DFT results

- φ-AgIn2, uniaxial ε_[001] = +1.5%, ε⊥ = 0: DFT-HSE06 average DOS within approximately ±0.2 eV of the Fermi level 0.346 states/eV per atom
- HfTi3C2N2 [P4/mmm]: MN15-L average DOS within approximately ±0.2 eV of the Fermi level 0.271 states/eV per atom
- Nb5Pt [Cmmm]: DFT-PBEsol average DOS within approximately ±0.2 eV of the Fermi level 0.783 states/eV per atom, G_Hill 74.71 GPa, Young's modulus (Voigt–Reuss–Hill average) 200.1 GPa, Hill-averaged Poisson ratio 0.339, vL (polycrystal) 5.341 km/s, isotropic aggregate VS 2.637 km/s
- Pt6Cu2Zn [Fmmm], cell parameters taken from Au6Cu2Zn: DFT-r2SCAN average DOS within approximately ±0.2 eV of the Fermi level 0.976 states/eV per atom, G_Hill 37.39 GPa, Young's modulus (Voigt–Reuss–Hill average) 101.8 GPa, Hill-averaged Poisson ratio 0.361, vL (polycrystal) 3.288 km/s, isotropic aggregate VS 1.532 km/s